First-principles data

Q: What does HSE06 give for Ba$_{3}$SrAsSe$_{2}$I (No. 6)?
A: The cell volume V (Z = 1) is 299.3 Å³ and the volume per atom is 37.41 Å³.

Q: What does LDA give for Sr$_{4}$SbAs (No. 123)?
A: The cell volume V is 207.4 Å³, the number of atoms in the cell is 6 and the volume per atom is 34.57 Å³.

Q: What does r2SCAN+SOC give for Cd2Zn4S3Se3 (P3m1)?
A: The cell volume V (12 atoms) is 275.6 Å³ and the volume per atom is 22.96 Å³.

Task: estimate the r2SCAN result for LiCd$_{2}$InSe$_{4}$ (No. 121).
Answer: cell volume V (Z = 2) 441.9 Å³

Q: What does PBEsol give for Mn$_{2}$Co$_{3}$Al (No. 65)?
A: The cell volume V (12 atoms) is 133.4 Å³ and the volume per atom is 11.11 Å³.

Q: What does r2SCAN give for Ni$_{3}$Zn$_{3}$Al (No. 166)?
A: The cell volume V (hexagonal axes, 21 atoms) is 270.9 Å³.

Task: estimate the EAM (force field) result for CoPd$_{2}$Ni$_{5}$ (No. 71).
Answer: cell volume V 196.4 Å³ and number of atoms in the cell 16

Q: What does LDA give for InGa$_{3}$As$_{4}$ (No. 25)?
A: The cell volume V is 187.9 Å³ and the number of formula units Z is 1.

Q: What does PBE give for BaSrZr2O6 (P4/mmm)?
A: The cell volume V is 148.7 Å³ and the number of atoms in the cell is 10.

Q: What does r2SCAN+D3(BJ)-ATM give for LuZnPO (No. 166)?
A: The cell volume V (hexagonal axes) is 373.7 Å³, the number of formula units Z is 6 and the volume per atom is 15.57 Å³.

Q: What does PET-OMAD-S (machine-learned potential) give for InAlN$_{2}$ (No. 122)?
A: The cell volume V is 203.8 Å³, the number of formula units Z is 4 and the volume per atom is 12.74 Å³.

Task: estimate the MACE-MPA-0 (machine-learned potential) result for lanthanum vanadite (LaVO$_{3}$) (No. 12).
Answer: cell volume V 250.9 Å³, number of formula units Z 4 and volume per atom 12.54 Å³

Task: estimate the PBEsol result for TiMoC (No. 119).
Answer: cell volume V (Z = 4) 151.6 Å³

Q: What does PBEsol give for Cs$_{2}$AcLaSe$_{4}$ (No. 10)?
A: The cell volume V (Z = 1) is 289.1 Å³.

Task: estimate the r2SCAN result for dicopper trioxide (Cu$_{2}$O$_{3}$) (No. 43).
Answer: cell volume V 392.0 Å³ and number of formula units Z 8

Q: What does r2SCAN+U give for Cs$_{3}$NiF$_{7}$ (No. 127)?
A: The cell volume V is 424.8 Å³ and the number of atoms in the cell is 22.